Calculated properties

r2SCAN with spin–orbit coupling gives electrons as charge carriers in Cu<sub>2</sub>AlBS<sub>4</sub> (I-4, no. 82) a Seebeck coefficient at 600 K (doping 1e+18 per cm³) of -505 μV/K, a Seebeck coefficient at 600 K (doping 1e+19 per cm³) of -311 μV/K, a Seebeck coefficient at 600 K (doping 1e+20 per cm³) of -152 μV/K and a Seebeck coefficient at 600 K (doping 1e+21 per cm³) of -87 μV/K.
HSE06 with spin–orbit coupling gives holes in ordered Mg<sub>0.125</sub>Zn<sub>0.875</sub>O (Cm, no. 8) a Seebeck coefficient at 600 K (doping 1e+18 per cm³) of 755 μV/K, a Seebeck coefficient at 600 K (doping 1e+19 per cm³) of 557 μV/K, a Seebeck coefficient at 600 K (doping 1e+20 per cm³) of 360 μV/K and a Seebeck coefficient at 600 K (doping 1e+21 per cm³) of 178 μV/K.
r2SCAN with spin–orbit coupling predicts that holes in Cu<sub>3</sub>TaTeSe<sub>2</sub>S (Cm, no. 8) has a Seebeck coefficient at 600 K (doping 1e+18 per cm³) of 564 μV/K, a Seebeck coefficient at 600 K (doping 1e+19 per cm³) of 370 μV/K, a Seebeck coefficient at 600 K (doping 1e+20 per cm³) of 204 μV/K and a Seebeck coefficient at 600 K (doping 1e+21 per cm³) of 104 μV/K.
r2SCAN with spin–orbit coupling gives electrons as charge carriers in ordered Cd<sub>0.5</sub>Zn<sub>0.5</sub>Te<sub>0.5</sub>Se<sub>0.5</sub> (Cc, no. 9) a Seebeck coefficient at 600 K (doping 1e+18 per cm³) of -300 μV/K and a Seebeck coefficient at 600 K (doping 1e+19 per cm³) of -129 μV/K.
r2SCAN with spin–orbit coupling gives holes in Sc<sub>2</sub>GeS<sub>4</sub> (Pnma, no. 62) a Seebeck coefficient at 600 K (doping 1e+18 per cm³) of 549 μV/K, a Seebeck coefficient at 600 K (doping 1e+19 per cm³) of 354 μV/K, a Seebeck coefficient at 600 K (doping 1e+20 per cm³) of 177 μV/K and a Seebeck coefficient at 600 K (doping 1e+21 per cm³) of 67 μV/K.
HSE06 with spin–orbit coupling predicts that electrons as charge carriers in HgGa<sub>4</sub>As<sub>4</sub>S (R3m, no. 160) has a Seebeck coefficient at 600 K (doping 1e+18 per cm³) of -250 μV/K and a Seebeck coefficient at 600 K (doping 1e+19 per cm³) of -97 μV/K.
r2SCAN with spin–orbit coupling gives electrons as charge carriers in Sr<sub>2</sub>AuP (P2<sub>1</sub>/m, no. 11) (remark: The undoped crystal's own electrons and holes change the coefficient by 10 μV/K or more up to 10¹⁸ per cm³ at 900 K, and the second set's often at heavier doping and lower temperature too. Those values hang on the gap, and on giving electrons and holes the same relaxation time. r2SCAN usually makes a gap too narrow. HSE06 gives these bands a gap of 1.18 eV) a Seebeck coefficient at 600 K (doping 1e+18 per cm³) of -560 μV/K, a Seebeck coefficient at 600 K (doping 1e+19 per cm³) of -362 μV/K, a Seebeck coefficient at 600 K (doping 1e+20 per cm³) of -176 μV/K and a Seebeck coefficient at 600 K (doping 1e+21 per cm³) of -81 μV/K.
HSE06 with spin–orbit coupling predicts that holes in γ-BaAlF<sub>5</sub> (P2<sub>1</sub>, no. 4) (remark: The holes are so heavy that they may hop rather than move in bands, which the calculation assumes) has a Seebeck coefficient at 600 K (doping 1e+18 per cm³) of 857 μV/K, a Seebeck coefficient at 600 K (doping 1e+19 per cm³) of 658 μV/K, a Seebeck coefficient at 600 K (doping 1e+20 per cm³) of 460 μV/K and a Seebeck coefficient at 600 K (doping 1e+21 per cm³) of 265 μV/K.
r2SCAN with spin–orbit coupling predicts that holes in LiBaAs (P-6m2, no. 187) (remark: The undoped crystal's own electrons and holes change the coefficient by 10 μV/K or more up to 10¹⁸ per cm³ at 900 K, and the second set's often at heavier doping and lower temperature too. Those values hang on the gap, and on giving electrons and holes the same relaxation time. r2SCAN usually makes a gap too narrow. HSE06 gives these bands a gap of 1.20 eV) has a Seebeck coefficient at 600 K (doping 1e+18 per cm³) of 545 μV/K, a Seebeck coefficient at 600 K (doping 1e+19 per cm³) of 350 μV/K, a Seebeck coefficient at 600 K (doping 1e+20 per cm³) of 179 μV/K and a Seebeck coefficient at 600 K (doping 1e+21 per cm³) of 78 μV/K.
HSE06 with spin–orbit coupling predicts that holes in AgCd<sub>2</sub>GaS<sub>4</sub> (I-42m, no. 121) has a Seebeck coefficient at 600 K (doping 1e+18 per cm³) of 720 μV/K, a Seebeck coefficient at 600 K (doping 1e+19 per cm³) of 522 μV/K, a Seebeck coefficient at 600 K (doping 1e+20 per cm³) of 329 μV/K and a Seebeck coefficient at 600 K (doping 1e+21 per cm³) of 161 μV/K.
DFT-HSE06 gives electrons in KPrS2 (R-3m) a Seebeck coefficient at 600 K (doping 1e+18 per cm³) of -624 μV/K, a Seebeck coefficient at 600 K (doping 1e+19 per cm³) of -426 μV/K, a Seebeck coefficient at 600 K (doping 1e+20 per cm³) of -234 μV/K and a Seebeck coefficient at 600 K (doping 1e+21 per cm³) of -82 μV/K.
r2SCAN with spin–orbit coupling gives electrons as charge carriers in AgBiS<sub>2</sub> (R-3m, no. 166) (remark: The undoped crystal's own electrons and holes change the coefficient by 10 μV/K or more up to 10¹⁹ per cm³ at 600 K and up to 10²⁰ at 900 K, and the second set's often at heavier doping and lower temperature too. Those values, of which some even have their sign reversed, hang on the gap, and on giving electrons and holes the same relaxation time. r2SCAN usually makes a gap too narrow. HSE06 gives these bands a gap of 0.67 eV) a Seebeck coefficient at 600 K (doping 1e+18 per cm³) of 5 μV/K, a Seebeck coefficient at 600 K (doping 1e+19 per cm³) of -278 μV/K, a Seebeck coefficient at 600 K (doping 1e+20 per cm³) of -147 μV/K and a Seebeck coefficient at 600 K (doping 1e+21 per cm³) of -63 μV/K.
r2SCAN with spin–orbit coupling predicts that electrons as charge carriers in Cu<sub>2</sub>WSe<sub>4</sub> (P-42m, no. 111) (remark: The undoped crystal's own electrons and holes change the coefficient by 10 μV/K or more up to 10¹⁸ per cm³ at 900 K, and the second set's often at heavier doping and lower temperature too. Those values hang on the gap, and on giving electrons and holes the same relaxation time. r2SCAN usually makes a gap too narrow. HSE06 gives these bands a gap of 1.59 eV) has a Seebeck coefficient at 600 K (doping 1e+18 per cm³) of -650 μV/K, a Seebeck coefficient at 600 K (doping 1e+19 per cm³) of -452 μV/K, a Seebeck coefficient at 600 K (doping 1e+20 per cm³) of -257 μV/K and a Seebeck coefficient at 600 K (doping 1e+21 per cm³) of -92 μV/K.
r2SCAN with spin–orbit coupling predicts that electrons as charge carriers in chalcopyrite CuInS<sub>2</sub> (I-42d, no. 122) (remark: The undoped crystal's own electrons and holes change the coefficient by 10 μV/K or more up to 10¹⁸ per cm³ at 600 K and up to 10¹⁹ at 900 K, and the second set's often at heavier doping and lower temperature too. Those values hang on the gap, and on giving electrons and holes the same relaxation time. r2SCAN usually makes a gap too narrow. HSE06 gives these bands a gap of 1.19 eV) has a Seebeck coefficient at 600 K (doping 1e+18 per cm³) of -231 μV/K, a Seebeck coefficient at 600 K (doping 1e+19 per cm³) of -129 μV/K and a Seebeck coefficient at 600 K (doping 1e+20 per cm³) of -50 μV/K.
HSE06 with spin–orbit coupling predicts that electrons in Mg3Hf2TiN6 (C2/m) has a Seebeck coefficient at 600 K (doping 1e+18 per cm³) of -600 μV/K, a Seebeck coefficient at 600 K (doping 1e+19 per cm³) of -403 μV/K, a Seebeck coefficient at 600 K (doping 1e+20 per cm³) of -216 μV/K and a Seebeck coefficient at 600 K (doping 1e+21 per cm³) of -71 μV/K.
HSE06 with spin–orbit coupling gives electrons as charge carriers in KP (P2<sub>1</sub>2<sub>1</sub>2<sub>1</sub>, no. 19) a Seebeck coefficient at 600 K (doping 1e+18 per cm³) of -567 μV/K, a Seebeck coefficient at 600 K (doping 1e+19 per cm³) of -370 μV/K, a Seebeck coefficient at 600 K (doping 1e+20 per cm³) of -184 μV/K and a Seebeck coefficient at 600 K (doping 1e+21 per cm³) of -60 μV/K.
HSE06 with spin–orbit coupling gives electrons as charge carriers in Cd<sub>4</sub>OF<sub>6</sub> (P4<sub>2</sub>/nmc, no. 137) a Seebeck coefficient at 600 K (doping 1e+18 per cm³) of -461 μV/K, a Seebeck coefficient at 600 K (doping 1e+19 per cm³) of -267 μV/K and a Seebeck coefficient at 600 K (doping 1e+20 per cm³) of -101 μV/K.
r2SCAN with spin–orbit coupling gives electrons as charge carriers in NaScCl<sub>4</sub> (Pbcn, no. 60) (remark: The electrons are so heavy that they may hop rather than move in bands, which the calculation assumes) a Seebeck coefficient at 600 K (doping 1e+18 per cm³) of -814 μV/K, a Seebeck coefficient at 600 K (doping 1e+19 per cm³) of -615 μV/K, a Seebeck coefficient at 600 K (doping 1e+20 per cm³) of -417 μV/K and a Seebeck coefficient at 600 K (doping 1e+21 per cm³) of -216 μV/K.
HSE06 with spin–orbit coupling gives electrons as charge carriers in ilmenite CdTiO<sub>3</sub> a Seebeck coefficient at 600 K (doping 1e+18 per cm³) of -774 μV/K, a Seebeck coefficient at 600 K (doping 1e+19 per cm³) of -576 μV/K, a Seebeck coefficient at 600 K (doping 1e+20 per cm³) of -378 μV/K and a Seebeck coefficient at 600 K (doping 1e+21 per cm³) of -179 μV/K.
HSE06 with spin–orbit coupling predicts that holes in WMoS4 (P-6m2) has a Seebeck coefficient at 600 K (doping 1e+18 per cm³) of 533 μV/K, a Seebeck coefficient at 600 K (doping 1e+19 per cm³) of 336 μV/K, a Seebeck coefficient at 600 K (doping 1e+20 per cm³) of 153 μV/K and a Seebeck coefficient at 600 K (doping 1e+21 per cm³) of 57 μV/K.
HSE06 with spin–orbit coupling gives holes in KLaPdO<sub>3</sub> (C2/m, no. 12) a Seebeck coefficient at 600 K (doping 1e+18 per cm³) of 799 μV/K, a Seebeck coefficient at 600 K (doping 1e+19 per cm³) of 601 μV/K, a Seebeck coefficient at 600 K (doping 1e+20 per cm³) of 402 μV/K and a Seebeck coefficient at 600 K (doping 1e+21 per cm³) of 204 μV/K.
r2SCAN with spin–orbit coupling predicts that electrons in Sr3Sc(BO3)3 (R-3) (remark: The electrons are so heavy that they may hop rather than move in bands, which the calculation assumes) has a Seebeck coefficient at 600 K (doping 1e+18 per cm³) of -890 μV/K, a Seebeck coefficient at 600 K (doping 1e+19 per cm³) of -691 μV/K, a Seebeck coefficient at 600 K (doping 1e+20 per cm³) of -493 μV/K and a Seebeck coefficient at 600 K (doping 1e+21 per cm³) of -294 μV/K.
r2SCAN with spin–orbit coupling predicts that electrons in In2AlAsSe3 (Cm) has a Seebeck coefficient at 600 K (doping 1e+18 per cm³) of -349 μV/K, a Seebeck coefficient at 600 K (doping 1e+19 per cm³) of -168 μV/K and a Seebeck coefficient at 600 K (doping 1e+20 per cm³) of -65 μV/K.
HSE06 with spin–orbit coupling predicts that holes in L-Mg<sub>2</sub>NF has a Seebeck coefficient at 600 K (doping 1e+18 per cm³) of 766 μV/K, a Seebeck coefficient at 600 K (doping 1e+19 per cm³) of 568 μV/K, a Seebeck coefficient at 600 K (doping 1e+20 per cm³) of 369 μV/K and a Seebeck coefficient at 600 K (doping 1e+21 per cm³) of 174 μV/K.
HSE06 with spin–orbit coupling predicts that holes in KTlCl<sub>4</sub> (I4<sub>1</sub>/a, no. 88) (remark: The holes are so heavy that they may hop rather than move in bands, which the calculation assumes) has a Seebeck coefficient at 600 K (doping 1e+18 per cm³) of 811 μV/K, a Seebeck coefficient at 600 K (doping 1e+19 per cm³) of 612 μV/K, a Seebeck coefficient at 600 K (doping 1e+20 per cm³) of 414 μV/K and a Seebeck coefficient at 600 K (doping 1e+21 per cm³) of 218 μV/K.
HSE06 with spin–orbit coupling predicts that holes in NaClO3 (P213) (remark: The holes are so heavy that they may hop rather than move in bands, which the calculation assumes) has a Seebeck coefficient at 600 K (doping 1e+18 per cm³) of 837 μV/K, a Seebeck coefficient at 600 K (doping 1e+19 per cm³) of 638 μV/K, a Seebeck coefficient at 600 K (doping 1e+20 per cm³) of 440 μV/K and a Seebeck coefficient at 600 K (doping 1e+21 per cm³) of 238 μV/K.
HSE06 with spin–orbit coupling predicts that holes in Ga<sub>2</sub>S<sub>3</sub> (Imm2, no. 44) has a Seebeck coefficient at 600 K (doping 1e+18 per cm³) of 670 μV/K, a Seebeck coefficient at 600 K (doping 1e+19 per cm³) of 472 μV/K, a Seebeck coefficient at 600 K (doping 1e+20 per cm³) of 278 μV/K and a Seebeck coefficient at 600 K (doping 1e+21 per cm³) of 107 μV/K.
HSE06 with spin–orbit coupling gives electrons as charge carriers in HfSeS (P3m1, no. 156) a Seebeck coefficient at 600 K (doping 1e+18 per cm³) of -700 μV/K, a Seebeck coefficient at 600 K (doping 1e+19 per cm³) of -502 μV/K, a Seebeck coefficient at 600 K (doping 1e+20 per cm³) of -307 μV/K and a Seebeck coefficient at 600 K (doping 1e+21 per cm³) of -132 μV/K.
r2SCAN with spin–orbit coupling predicts that electrons as charge carriers in BiGaS<sub>3</sub> (Ama2, no. 40) has a Seebeck coefficient at 600 K (doping 1e+18 per cm³) of -531 μV/K, a Seebeck coefficient at 600 K (doping 1e+19 per cm³) of -337 μV/K, a Seebeck coefficient at 600 K (doping 1e+20 per cm³) of -174 μV/K and a Seebeck coefficient at 600 K (doping 1e+21 per cm³) of -78 μV/K.
HSE06 with spin–orbit coupling predicts that electrons as charge carriers in orthorhombic Ca<sub>2</sub>Si has a Seebeck coefficient at 600 K (doping 1e+18 per cm³) of -495 μV/K, a Seebeck coefficient at 600 K (doping 1e+19 per cm³) of -306 μV/K, a Seebeck coefficient at 600 K (doping 1e+20 per cm³) of -164 μV/K and a Seebeck coefficient at 600 K (doping 1e+21 per cm³) of -72 μV/K.
r2SCAN with spin–orbit coupling predicts that electrons as charge carriers in SrWO<sub>4</sub> (P4/nbm, no. 125) has a Seebeck coefficient at 600 K (doping 1e+18 per cm³) of -639 μV/K, a Seebeck coefficient at 600 K (doping 1e+19 per cm³) of -441 μV/K, a Seebeck coefficient at 600 K (doping 1e+20 per cm³) of -250 μV/K and a Seebeck coefficient at 600 K (doping 1e+21 per cm³) of -103 μV/K.
r2SCAN with spin–orbit coupling predicts that holes in AuInSnS<sub>3</sub> (Cmcm, no. 63) (remark: The undoped crystal's own electrons and holes change the coefficient by 10 μV/K or more up to 10¹⁸ per cm³ at 900 K, and the second set's often at heavier doping and lower temperature too. Those values hang on the gap, and on giving electrons and holes the same relaxation time. r2SCAN usually makes a gap too narrow. HSE06 gives these bands a gap of 1.26 eV) has a Seebeck coefficient at 600 K (doping 1e+18 per cm³) of 561 μV/K, a Seebeck coefficient at 600 K (doping 1e+19 per cm³) of 364 μV/K, a Seebeck coefficient at 600 K (doping 1e+20 per cm³) of 176 μV/K and a Seebeck coefficient at 600 K (doping 1e+21 per cm³) of 64 μV/K.